DFT results

Within DFT-PBEsol, Ge5 S6 (space group C2/m, #12) is found to have a unit-cell volume of 421.6 Å³ and a number of atoms in the cell of 22.
As1 B2 N1 (space group Cm, #8) was studied in DFT-r2SCAN, where its volume of the unit cell (24 atoms) equals 245.3 Å³.
Within DFT-r2SCAN, Cs2Ti2O5 (space group C2/m) is found to have a cell volume V of 323.3 Å³ and a number of formula units Z of 2.
As1 Co1 Rh1 (space group P$\bar{6}$2m, #189) was studied in DFT-PBEsol, where its conventional cell volume equals 120.3 Å³ and its number of atoms in the cell equals 9.
As2 Ga1 In2 P1 (space group P3m1, #156) was studied in PET-MAD-S 1.6 (machine-learned potential), where its cell volume V equals 307.8 Å³, its number of formula units Z equals 2 and its volume per atom equals 25.65 Å³.
Within DFT-r2SCAN, C4 Nb4 Ti1 (space group I4/m, #87) is found to have a volume of the conventional unit cell of 221.0 Å³, a number of atoms in the cell of 18 and a volume per atom of 12.28 Å³.
ilmenite-type ZnSnO$_{3}$ was studied in SevenNet-l3i5 (machine-learned potential), where its unit cell volume (hexagonal axes, 30 atoms) equals 357.9 Å³.
Ge1 Si1 Sn2 (space group P$\bar{6}$m2, #187) was studied in DFT (LDA), where its volume of the conventional unit cell equals 212.0 Å³ and its number of formula units Z equals 2.
Within DFT-r2SCAN, rutile TaO2 (space group P42/mnm) is found to have a cell volume V of 70.26 Å³ and a number of atoms in the cell of 6.
Ti2W3N5 (space group P-6m2) was studied in DFT-PBEsol, where its unit cell volume (10 atoms) equals 98.04 Å³.
As1 Cs1 Mn1 (space group P4/nmm, #129) was studied in r2SCAN+rVV10, where its conventional cell volume (6 atoms) equals 169.1 Å³.
Within rev-vdW-DF2, Cd2 Mg1 O6 Sn3 (space group P4mm, #99) is found to have a conventional cell volume of 213.5 Å³ and a number of atoms in the cell of 12.